DFT results

In₀.₇Sc₁.₃Ge₂O₇ [C2/m, #12], randomly mixed alloy / DFT-r2SCAN (remark: The cell didn't keep the structure that is given, since the atoms of one kind of site moved 0.09 Å together, so its values are those of a distorted form) / mean bond length dav(Sc–O): 2.13 Å / mean bond length dav(In–O): 2.18 Å
Pb0.633Cu0.367S [Fm-3m], random alloy / r²SCAN+rVV10 (remark: The cell didn't keep the structure that is given, since its atoms moved up to 2.2 Å from their sites and it was strained by 5%, so its values are those of a distorted form) / mean bond length dav(Pb–S): 2.99 Å / mean bond length dav(Cu–S): 2.86 Å